DFT results

KZr2Ir3Pd2Al2SbAs (P3m1), (0001) slab
functional: r2SCAN
surface energy: 0.5 J/m2

CaMg14NiO16 (Pmmm), at 600 K
functional: r2SCAN+U
lattice thermal conductivity (a): 11 W/(m K)
lattice thermal conductivity (b): 11 W/(m K)
lattice thermal conductivity (c): 11 W/(m K)

Mg2Co3P (P63/mmc)
functional: r2SCAN
mean Bader charge (Mg): 1.60 e
mean Bader charge (Co): -0.66 e
mean Bader charge (P): -1.24 e

TlAgPuBr5 (C2/c)
functional: r2SCAN+U
sizes of spin moments (with spin-orbit coupling, Pu): 4.65 μB
net spin moment (with spin-orbit coupling): 4.86 μB per formula unit

WSnO4 (Pnna), +1.5% shear strain between [001] and [100]
functional: HSEsol
computed band gap: 2.1 eV
expt.: unstrained WSnO4 (α, orthorhombic, Pnna): band gap 1.7 eV

CaSiF6·2H2O (P21/c)
functional: r2SCAN
elastic constant (C46): 2.4 GPa

MgCoAs (Pnma), (010) slab, 3.9 Å film
functional: r2SCAN
mean distance to the nearest neighbour: 2.388 Å
distance between the film's outermost nuclei: 2.196 Å
shortest distance between two atoms: 2.252 Å

Ca4SbPO (I4mm)
functional: r2SCAN
shear modulus: 40.0 GPa
Young's modulus: 96.8 GPa
Poisson ratio: 0.21
density: 3.27 g/cm³
hydrostatic bulk modulus: 55.4 GPa
universal anisotropy index: 0.05

SnB2TiS6 (R-3), +1% biaxial strain in the (0001) plane, other dimensions held
functional: HSE06
lowest optical phonon at the zone centre (negative if imaginary): -34.39 cm⁻¹

Y2Mn3RuGe4 (P-4m2)
functional: r2SCAN
field gradient Vzz (Y): -2.34 ×10²¹ V/m²
field gradient's asymmetry (Y): 0.01
field gradient Vzz (Ru): 0.06 ×10²¹ V/m²
field gradient's asymmetry (Ru): 0.00
quadrupole coupling size (Ru): 0.635 MHz
highest NQR line (Ru): 0.191 MHz

a-O-Zr-Si (16.7 at.% Zr and 16.7 at.% Si, balance O), interstitial sodium atom
functional: HSE06
remark: this method failed its lab check; a learned potential made the glass; the carrier often lies away from the defect
standard deviation over sites of the transition level above valence band (+1/0): 0.22 eV

Sc6CSb2 (Fm-3m)
functional: r2SCAN
states at the Fermi level: 0.52 per eV per atom